First-principles data

1. YAlCO (No. 186), V_{C}⁰, 32-site supercell: hybrid DFT (HSE06) theoretical widest band gap in the vicinity of the Fermi level 0.914 eV, theoretical energy gap between occupied and unoccupied states 0.090 eV, total spin moment per cell 0.000 μB, largest atomic spin magnetic moment 0.002 μB
2. Bi₂Si₃O₉ (No. 176), Sm_{Bi}: r2SCAN with HSE06 band edges emission FWHM at room temperature for electron capture in charge state +1 0.75 eV
3. GaAl₂P₂Sb (No. 119), uniaxially strained by -1.2% along [001]: DFT (r2SCAN) mean lateral strain ε_lat 0.386 %
4. ScCu₄ZnAl₂ (No. 123), V_{Cu}⁰, 32-site supercell: DFT (r2SCAN) mean outward displacement of first-shell atoms from the defect site -0.034 Å, greatest distance moved by any host atom 0.356 Å